Computed values

| compound | space group | theory | unit cell volume [Å³] | number of formula units Z | volume per atom [Å³] |
|---|---|---|---|---|---|
| CaNbP | P4/nmm, No. 129 | PBEsol | 117.7 | 2 | 19.61 |